Task: estimate the r²SCAN+rVV10 result for Pm3̄m TmIn₃(100) deposited on Fm3̄m PbSe(100) (remark: this method failed a lab check: work of separation).
Answer: work per unit area to separate the interface into two free surfaces 1.42 J m-2

Task: estimate the r²SCAN+rVV10 result for Fm3̄m LaP(100) deposited on P2₁/m HfS₃(001).
Answer: work per unit area to separate the interface into two free surfaces 0.53 J m-2, shortest nearest-neighbor distance across the interface 3.10 Å and interfacial dipole -1.29 eV

Task: estimate the r²SCAN+rVV10 result for P3̄m1 Ni₂In₃(101̄0) deposited on I4₁/a BaAu₂O₄(110) (remark: this method failed a lab check: work of separation).
Answer: work per unit area to separate the interface into two free surfaces 2.61 J m-2

Q: What does r²SCAN+rVV10 give for Fm3̄m Pt(111) deposited on Pm3̄m YbIn(111)?
A: The work per unit area to separate the interface into two free surfaces is 3.62 J m-2, the shortest nearest-neighbor distance across the interface is 2.73 Å and the ΔΦ (film relative to the substrate) is 3.24 eV.

Q: What does r²SCAN+rVV10 give for the Al₃Sc(111)–C49-structured TiSi₂(010) interface?
A: The reversible work per unit area to separate the interface into two free surfaces is 2.47 J m-2, the adhesion energy Wad (capped at twice the metal's surface energy) is 2.47 J m-2, the equilibrium wetting angle θeq is 50 ° and the interfacial separation is 1.52 Å.

Q: What does r²SCAN+rVV10 give for P3̄1c Ti₃O(0001) deposited on F4̄3m BN(111)B (remark: this method failed a lab check: work of separation)?
A: The work per unit area to separate the interface into two free surfaces is 4.56 J m-2.

Task: estimate the r²SCAN+rVV10 result for P6/mmm YGa₂(0001) deposited on F4̄3m InAs(111)A (remark: this method failed a lab check: work of separation).
Answer: work per unit area to separate the interface into two free surfaces 2.23 J m-2

Task: estimate the r²SCAN+rVV10 result for Pa-3 RuSe2(100) on Fm-3m MgO(100).
Answer: work per unit area to separate the interface into two free surfaces 0.45 J m-2, shortest nearest-neighbor distance across the interface 2.92 Å and interfacial dipole 0.36 eV

Task: estimate the r²SCAN+rVV10 result for the Nb(110)–Ti-ended Ti₅Si₃(101̄1) interface.
Answer: reversible work per unit area to separate the interface into two free surfaces 4.02 J m-2, adhesion energy Wad (capped at twice the metal's surface energy) 4.02 J m-2, equilibrium wetting angle θeq 52 ° and interfacial separation 1.81 Å

Task: estimate the r²SCAN+rVV10 result for the Au(001)–WSi₂(110) interface.
Answer: reversible work per unit area to separate the interface into two free surfaces 2.64 J m-2, adhesion energy Wad (capped at twice the metal's surface energy) 2.64 J m-2 and interfacial separation 2.10 Å

Q: What does r²SCAN+rVV10 give for Cmcm ZrGe₂(010) deposited on I4₁/a SrMoO₄(001) (remark: this method failed a lab check: work of separation)?
A: The work per unit area to separate the interface into two free surfaces is 1.47 J m-2.

Q: What does r²SCAN+rVV10 give for Sr(111) on TaC(110) (rock salt structure)?
A: The reversible work per unit area to separate the interface into two free surfaces is 2.80 J m-2, the adhesion energy Wad (capped at twice the metal's surface energy) is 0.86 J m-2, the equilibrium wetting angle θeq is 0 ° and the interfacial separation is 2.09 Å.

Task: estimate the r²SCAN+rVV10 result for Fm3̄m LiF(100) deposited on P4̄m2 AlGaAs₂(001) [zincblende (100)].
Answer: work per unit area to separate the interface into two free surfaces 0.347 J m-2, shortest nearest-neighbor distance across the interface 2.20 Å and interfacial dipole -1.58 eV

Task: estimate the r²SCAN+rVV10 result for R3̄m LiPb(112̄0) deposited on Im3̄m W(100), fit 4.
Answer: work per unit area to separate the interface into two free surfaces 2.83 J m-2, shortest nearest-neighbor distance across the interface 2.80 Å and ΔΦ (film relative to the substrate) -0.567 eV

Task: estimate the r²SCAN+rVV10 result for R-3m LiRhO2(0001) on P6322 BaAl2O4(0001).
Answer: work per unit area to separate the interface into two free surfaces 2.31 J m-2, shortest nearest-neighbor distance across the interface 1.80 Å and interfacial dipole -0.66 eV

Q: What does r²SCAN+rVV10 give for the K(110)–Hf-ended SrHfO₃(101) interface (remark: this method failed a lab check: a work of adhesion's change between two substrates)?
A: The reversible work per unit area to separate the interface into two free surfaces is 0.69 J m-2, the adhesion energy Wad (capped at twice the metal's surface energy) is 0.26 J m-2 and the equilibrium wetting angle θeq is 0 °.